- tetragonal CaY₂GaO (space group P4/mmm): r2SCAN-L theoretical band gap 0.00 eV
- rhombohedral LaCuGaAl (space group R3m): DFT-r2SCAN average QTAIM charge of La 1.39 e, average QTAIM charge of Cu -1.20 e, average QTAIM charge of Ga -0.76 e, average QTAIM charge of Al 0.57 e
- TlPuTe2 (space group R-3m): r2SCAN+rVV10 Pu-site μ_spin magnitude (incl. SOC) 4.79 μB, net μ_spin (SOC) 4.86 μB per formula unit
- Cs3Cr2I9 (space group P63/mmc): r2SCAN+U+rVV10 largest local spin moment inside an integration sphere 3.17 μB, energy by which the best altermagnetic configuration is favored over the best non-altermagnetic one -11 meV per magnetic atom
- orthorhombic Ca₆Tl₅Sn (space group Cmmm): DFT-r2SCAN absorption cross section per particle volume (C_abs/V) for a small sphere immersed in water, 400 to 700 nm 32 μm²/μm³, absorption cross section per particle volume (C_abs/V) for a small sphere immersed in water, 700 to 1350 nm 3.6 μm²/μm³
- rhombohedral BaZn₂V₂O₈ (space group R-3): DFT-r2SCAN linear pressure coefficient of E_g 8.1 meV/GPa, theoretical ∂E_g/∂(ln V) -0.53 eV, theoretical logarithmic volume derivative of the minimum direct bandgap -0.45 eV, inverse volume compressibility 66.1 GPa
- monoclinic Ra₂Cu₂PuSe₅ (space group C2/m): r2SCAN+rVV10 Pu-site μ_spin magnitude (incl. SOC) 4.16 μB
- Fd-3m SrPd2(100) on I41/amd TiO2(112): r2SCAN+rVV10 (remark: this method failed a lab check: work of separation) work of separation per unit area 1.33 J/m2
- orthorhombic PbZrO₃ (100)/cubic RuSi (110): r2SCAN+rVV10 with HSE06 band edges valence band offset of PbZrO₃ with respect to RuSi -1.10 eV, conduction band offset of PbZrO₃ with respect to RuSi 1.74 eV
- YLu (space group P-6m2), 3 + 3 superlattice: DFT-PBEsol formation enthalpy 0.01 eV per atom
- tetragonal YbCoGa₅ (space group P4/mmm): DFT-r2SCAN average on-site harmonic force constant for ytterbium 163 N/m, average on-site harmonic force constant for cobalt 160 N/m, average on-site harmonic force constant for gallium 99 N/m
- orthorhombic SrSnO₃ (001)/orthorhombic Sc₂Te₃ (001): r2SCAN+rVV10 with HSE06 band edges valence band offset of SrSnO₃ with respect to Sc₂Te₃ -3.62 eV, conduction band offset of SrSnO₃ with respect to Sc₂Te₃ -0.37 eV
- orthorhombic TaGa (space group Cmcm): DFT-HSE06 N(E) within ~0.2 eV of E_F 0.176 states/eV per atom, mean Fermi speed 5.341 10⁵ m/s
- CsCdAsSe3 (space group P21/c): r2SCAN+rVV10 EFG V_zz (As) -17.4 ×10²¹ V/m², asymmetry parameter of the electric field gradient at As 0.43, As NQCC (absolute value) 131 MHz, highest As NQR frequency 67.3 MHz
- Sr2MnMoO6 (space group P21/c), (10-1) surface, ending in O over O and O, from the bulk band edges: r2SCAN+U surface EA 3.80 eV
- monoclinic RbUI₄ (space group C2/m): r2SCAN+rVV10 E_hull 80 meV atom⁻¹, cohesive energy 3.46 eV per atom, ρ 4.84 g cm⁻³, formation energy with SOC -1.298 eV per atom
- orthorhombic KFe₂Se₃ (space group Cmcm): DFT-r2SCAN Se a-axis RMS displacement at 298 K 0.157 angstrom, b-axis RMS displacement of Se at 298 K 0.179 angstrom, r.m.s. amplitude of thermal vibration of Se along the c-axis at T = 298 K 0.132 angstrom
- monoclinic Bi₆S₂Te₇ (space group C2/m), (100) biaxial strain, ε = -3%: GFN1-xTB (tight binding) average volume per atom 28.7 Å³ per atom
- tetragonal FeSb₂O₄ (space group P4₂/mbc): rev-vdW-DF2 (remark: in its own antiferromagnetic order) magnetic moment per atom 0.00 μB per atom
- 2H-MoS2 (space group P63/mmc), F on S's site: DFT-HSE06 (remark: The perfect crystal gains by a distortion that a defect or a carrier set off in another calculation, so it is probably unstable at 0 K, and these numbers are for the undistorted form) zero-phonon line (ZPL) for electron capture at q = +1 0.82 eV, lattice reorganization energy λ (e⁻ capture, initial q = +1) 0.36 eV, mean phonon energy of the q → q − 1 electron-capture transition with q = +1 23 meV, lower bound on the electron–phonon coupling strength (Huang–Rhys S) for electron capture at defect charge +1 15.3, classical electron capture barrier ΔE_b (initial charge +1) 0.15 eV, E_em (radiative e⁻ capture, initial charge +1) 0.46 eV
- amorphous Ge–Sb–Se (9 at.% Ge, 39 at.% Sb and 52 at.% Se): r2SCAN with HSE06's shift (remark: a learned potential made the glass) n (λ = 1550 nm) 3.584
- ErYSe2 (space group P4/mmm): DFT-r2SCAN average volume per atom 23.3 Å³ per atom
- amorphous Si-Al-O-N (cation ratio Si:Al = 59:41, N/(N+O) = 0.4): a learned potential mass density 2.785 g cm⁻³, atomic number density 83.091 atoms/nm³, coordination number averaged over all cations 4.109
- monoclinic Ca₂TaMoO₆ (space group P2₁/c): r2SCAN+U hole eff. mass (b direction) 2.2 m₀, hole eff. mass (2° from a) 3.4 m₀, m_h* (2° from c*) 32 m₀